DFT results

| compound | symmetry | case | functional | median speed (heat carriers along the best direction) [km/s] | median lifetime (heat carriers along the best direction) [ps] |
|---|---|---|---|---|---|
| monoclinic Pd2GeO6 | C2/m | 300 K | r²SCAN+rVV10 | 4.1 | 21 |